[r²SCAN+rVV10 with HSE06 band edges] α-GeSe: n-type doping limit below the CBM = 0.45 eV
[r²SCAN with HSE06 band edges] MgBaAsF (P4/nmm): n-type doping limit below the CBM = -0.25 eV
[r²SCAN with HSE06 band edges] ZnCaF4 (I41/a) (remark: only lower bounds): n-type doping limit below the CBM = 1.63 eV